DFT results

Within r2SCAN+rVV10 with HSE06 band edges, a rhombohedral Ge4As2Te7 (0001)/hexagonal molybdenum ditelluride (0001) heterostructure is found to have a valence-band edge of the film above that of the substrate of 0.75 eV and a conduction-band edge of the film above that of the substrate of -0.29 eV. WRu3Si4 [R3] was studied in SevenNet-l3i5 (machine-learned potential), where its softest optical mode frequency at q = 0 (negative if unstable) equals 104.5 1/cm.